First-principles data

USbP (P4/nmm) | r2SCAN | net magnetic moment μ: 0.00 μ_B/atom
HfRh3 (#221), (001) biaxial strain, ε = -1.2% | PBE | N(E) within ~0.2 eV of EF: 0.850 states/eV per atom | Fermi velocity averaged over the Fermi surface: 4.440 10⁵ m/s
Y2O2(SO4) (C2/c) | r2SCAN | net magnetic moment μ: 0.00 μ_B/atom
ScGaO3 (#194) | r2SCAN | mean atomic volume: 11.0 A^3/atom